HSE06 run on Cs4TcSiS6 in P1, triclinic finished: theoretical direct gap Eg^dir = 1.99 eV
r2SCAN run on CuNiSbS4 in Imma finished: single-crystal elastic constant C44 = 58.9 GPa, single-crystal elastic constant C55 = 54.3 GPa, single-crystal elastic constant C66 = 29.7 GPa
r2SCAN+rVV10 run on AgCl4F in C2/c finished: Bader partial charge averaged over Ag sites = 0.73 e, Bader partial charge averaged over Cl sites = -0.02 e, Bader partial charge averaged over F sites = -0.64 e
r2SCAN run on crystalline HfMoN2 on amorphous HfO2 with 7 O/nm² between them (remark: a learned potential made the glass; this method failed its lab check) finished: effective gate work function φm,eff = 5.119 eV
r2SCAN run on Pr9Ga4 in I4/m, tetragonal finished: real permittivity ε′ at 633 nm = -1.8, imaginary part of the dielectric function at 633 nm = 23
r2SCAN+rVV10 run on GeOsS in P212121, orthorhombic finished: G-modulus = 122 GPa, Young's modulus of elasticity = 297 GPa
r2SCAN+rVV10 run on 37.9Nb2O5-62.1HfO2 glass (mol%) (remark: a learned potential made the glass; this method failed its lab check; its conductivities tend to be low) finished: κAF(100 K) = 0.356 W/m·K, κAF(150 K) = 0.490 W/m·K, κAF(200 K) = 0.590 W/m·K, κAF(250 K) = 0.665 W/m·K, κAF(400 K) = 0.792 W/m·K, κAF(500 K) = 0.833 W/m·K
r2SCAN+rVV10 run on P63/mmc InSe(0001) with a R-3c LaAlO3(0001) overlayer finished: ideal work of separation (W_sep) = 0.296 J/m², d_min (film–substrate) = 3.06 Å, interfacial dipole energy = -0.111 eV